formula	space group	functional	largest local d moment surviving at long times in the paramagnet [μ_B]	max. d-shell μ_inst [μ_B]	effective mass enhancement
TiW3	Immm	PBEsol+DMFT	0.100	1.585	1.053